DFT results

Compound & Space group & Case & Functional & Remark & Result & experiment \\
\hline
MgGa2Se4 & I-4 & - & r2SCAN+rVV10 & - & bulk modulus 40 GPa & - \\
monoclinic CuF$_{7}$FeNa$_{2}$ & Cc & - & r2SCAN+U & - & elastic constant (C46) 0.2 GPa & - \\
tetragonal GaNb$_{2}$Sb$_{3}$ & P-4m2 & - & r²SCAN & - & unscreened plasma energy of free electrons 1.89 eV; least unscreened plasma energy over polarisations 1.76 eV; lowest plasmon 17.95 eV; sunlight absorbed by an opaque piece 52 %; daylight through a 10 nm film 20 %; width of hyperbolic range 0.00 eV & - \\
Cu2ZnGeSe3Te & Amm2 & - & r²SCAN & - & density 5.650 g/cm³; mean distance to the nearest neighbour 2.436 Å; lattice constant a 8.105 Å; lattice constant b 8.021 Å; lattice constant c 11.39 Å; mean distance from Zn to its 4 nearest neighbours 2.530 Å & - \\
LiCaSbCl6 & P-31c & - & r2SCAN+rVV10 & - & calculated band gap 3.44 eV & - \\
monoclinic AgCo$_{6}$ & C2/m & - & SOGGA11 & - & net moment 1.39 μB/atom & - \\
trigonal Mo$_{3}$Se$_{2}$Te$_{4}$ & P3m1 & - & r2SCAN+rVV10 & without LO-TO splitting & top optical phonon 337 cm-1 & - \\
tetragonal Gd$_{2}$Ge$_{2}$O$_{7}$ & P4$_{1}$2$_{1}$2 & at T = 300 K & r²SCAN & - & lattice thermal conductivity within one 100 nm grain (a) 2.3 W/(m K); lattice thermal conductivity within one 100 nm grain (b) 2.3 W/(m K); lattice thermal conductivity within one 100 nm grain (c) 2.6 W/(m K) & - \\
wurtzite AlN & - & magnesium-germanium pair (MgAl–GeAl) & HSE & - & transition level above valence band (+1/0) 0.21 eV; transition level below conduction band (+1/0) 5.38 eV; transition level above valence band (0/-2) 5.20 eV; transition level below conduction band (0/-2) 0.40 eV & - \\
trigonal AuBi$_{2}$Ni(0001) slab & P-3m1 & half a plane of Au termination above Bi & r²SCAN & - & tensile surface stress averaged over directions 1.7 N/m & - \\
amorphous Si70Ta30 oxynitride with 18% N & - & - & a learned potential & - & density 3.981 g/cm³; number density 68.009 atoms/nm³; mean coordination of the cations 4.303 & - \\
IrAg7 & Fm-3m & +3% biaxial strain in the (001) plane, other dimensions held & GGA-PBEsol & - & lowest optical phonon at the zone centre (negative if imaginary) 66.81 cm⁻¹ & - \\
monoclinic CaCl$_{6}$Rb$_{2}$Sr & P2$_{1}$/c & - & r2SCAN+rVV10 & - & electron density of states mass 0.42 m_e; effective density of conduction states at 300 K 6.9e+18 per cm³; distance to the next conduction band 0.52 eV; hole mass 14 m_e; hole density of states mass 20 m_e; effective density of valence states at 300 K 2.2e+21 per cm³ & - \\
trigonal S$_{6}$SnTiZr & P3m1 & -1% uniaxial strain parallel to [11-20] & HSE06+D3(BJ) & - & lowest optical phonon at the zone centre (negative if imaginary) 29.86 cm⁻¹ & - \\
V2C & P-31m & - & r²SCAN & - & calculated band gap 0.00 eV & VC0.5 (alloy, orthorhombic, Pbcn): band gap = 0 eV (a metal, no gap) \\
orthorhombic C$_{4}$Ti$_{3}$V & Cmmm & - & r²SCAN & - & superconducting gap 0.41 meV; gap spread 88 %; London penetration depth 52 nm; coherence length 180 nm; Sommerfeld coefficient with phonon enhancement 8.2 mJ/(K² mol of formula units); states of both spins at Fermi level 0.29 per eV per atom & - \\
monoclinic C$_{3}$Hf$_{2}$Sc$_{4}$Sn$_{3}$ & C2/c & - & r²SCAN & - & states at Fermi level with spin-orbit coupling 0.30 per eV per atom & - \\
monoclinic ordered TlI$_{0.75}$Br$_{0.25}$ & P2/c & - & r2SCAN+rVV10 & - & mean Bader basin volume (Tl) 33.6 Å³; mean Bader basin volume (I) 49.9 Å³; mean Bader basin volume (Br) 40.1 Å³ & - \\
tetragonal CoIr$_{2}$Ni & I-4m2 & - & r2SCAN+rVV10 & - & energy of formation 0.08 eV/atom & - \\
tetragonal MoNi$_{6}$Zn & P4/mmm & - & r²SCAN & - & quadrupole coupling size (Zn) 2.10 MHz; highest NQR line (Zn) 0.630 MHz & - \\
orthorhombic Al$_{2}$Ru$_{3}$Sc(311) slab & Cmmm & - & r²SCAN & - & adsorption energy of whole N2 in r2SCAN -1.34 eV & - \\
glassy Si–O (33.3 at.% Si and 66.7 at.% O) & - & copper at an interstitial site (Cu$_{i}$), site-averaged & HSE & this method missed its lab check; a learned potential made the glass; HSE06 spreads holes too much in silica; often inside a band & vertical level above valence band (charge +1 to +2) -0.69 eV; vertical level below conduction band (charge +1 to +2) 8.19 eV & - \\
monoclinic AsCa$_{2}$MgN(11-1) slab & P2$_{1}$/m & - & r²SCAN & - & surface ionization energy 3.23 eV & - \\
tetragonal ordered Ag$_{2}$Te$_{0.5}$Se$_{0.5}$ & P4mm & - & RPA@r2SCAN & - & energy of formation -0.04 eV/atom & - \\
Nb2Ag & I4/mmm & - & HSE & - & density of states within about 0.2 eV of the Fermi level 0.505 states/eV per atom & - \\
rhombohedral O$_{6}$Sr$_{3}$W(10-11) slab & R-3 & - & r2SCAN+rVV10 & - & surface energy 1.12 J/m2 & - \\
cubic BaF$_{7}$Ta & Pa-3 & titanium atom occupying a tantalum lattice site (TiTa) & DD-RSH-CAM & - & transition level above valence band (0/-1) 4.78 eV; transition level below conduction band (0/-1) 6.93 eV; transition level above valence band (-1/-2) 8.65 eV & - \\
wolframite-type NiO$_{4}$W & - & -1% isotropic strain within the (001) plane & r²SCAN & not the ground state & net moment 0.33 μB/atom & - \\
NbAs(001) covered by ZrW$_{2}$(100) & - & - & r2SCAN+rVV10 & - & shortest distance across 2.42 Å & - \\
K$_{2}$HgO$_{2}$(001) covered by GeSe(100) & - & - & r2SCAN+rVV10 & - & work of separation 0.250 J/m²; shortest distance across 3.38 Å; interface dipole 0.941 eV & - \\
tetragonal Ni$_{4}$Pd$_{3}$W & I4/mmm & - & r²SCAN & - & mean interband ε2 from 800 to 2500 nm 75 & - \\
orthorhombic PbS & Cmcm & - & mBEEF & - & median energy of the optical transitions 3.566 eV & - \\